Crystal & Space group & Functional & Remark & Result \\
\hline
tetragonal NiRhAs & P4/nmm & r²SCAN & - & total magnetic moment 0.00 μB/formula unit \\
VMoCr2Ge & R3m & r²SCAN & - & magnetic moment per formula unit 0.00 μB \\
tetragonal Ir$_2$CoGa & P4/mmm & r²SCAN & - & net moment m per formula unit 3.02 μ_B \\
monoclinic CrPdAu$_6$ & C2/m & PBEsol & another spin order may be lower & total spin moment 4.09 μB per formula unit \\
Mg4VO5 & I4/mmm & r²SCAN & - & total spin moment per formula unit 0.00 μB \\
orthorhombic CaPtAl$_2$ & Cmcm & r²SCAN & - & net magnetic moment 0.00 μB per formula unit \\
monoclinic LaZnNiFeO$_6$ & Cm & r²SCAN+U & - & net moment m per formula unit 5.0 μ_B \\
tetragonal Ti$_5$BeTe$_2$ & I4/mcm & r²SCAN & - & magnetic moment 0.00 μB per formula unit \\
triclinic Co$_3$Pt$_6$Ni$_2$Pd & P$\bar{1}$ & LDA & another spin order may be lower & total magnetic moment 9.02 μB per formula unit \\
CsLuCdTe3 & Cmcm & r²SCAN & - & net magnetic moment 0.00 μB/formula unit \\
Li3B2O4F & P-1 & r²SCAN & - & total spin moment 0.00 μB per formula unit \\
trigonal Zr$_2$Ta$_4$InC$_4$Sb & P3m1 & r²SCAN & - & total spin moment 0.00 μB/formula unit \\
2H-YCuO2 & P63/mmc & r²SCAN & - & total magnetic moment 0.00 μB/formula unit \\
tetragonal BiFeO$_2$S & P4mm & HSEsol & not the ground state & net moment 5.0 μB/formula unit \\
rhombohedral KCrSe$_2$ & R$\bar{3}$m & r²SCAN & - & total spin moment 3.0 μB per formula unit \\
orthorhombic La$_5$Os$_2$Si$_2$Sb$_2$O$_3$Br & Amm2 & r²SCAN+rVV10 & - & magnetic moment 0.00 μB per formula unit \\
hexagonal Sr$_3$V$_7$B$_2$ & P6$_3$/mmc & PBE & another spin order may be lower & magnetic moment 3.32 μB/formula unit \\
tetragonal HfZr$_2$VO$_8$ & P$\bar{4}$m2 & optB88-vdW & another spin order may be lower & net moment m per formula unit 1.00 μ_B \\
Fe3Co10Pt & P3m1 & PBE & another spin order may be lower & net moment 23.42 μB/formula unit \\
monoclinic Ga$_2$Al$_4$O$_9$ & C2/m & r²SCANh & - & magnetic moment 0.00 μB/formula unit \\
HfNbB3 & Cmcm & r²SCAN & - & total spin moment 0.00 μB/formula unit \\
rhombohedral Sc$_4$CoRh$_2$Pd & R$\bar{3}$m & r²SCAN & - & net magnetic moment 1.14 μB/formula unit \\
BaAgSb & P63/mmc & PBE & - & magnetic moment 0.00 μB per formula unit \\
cubic Ba$_2$PbSnO$_6$ & Fm$\bar{3}$m & r²SCAN & - & magnetic moment per formula unit 0.00 μB \\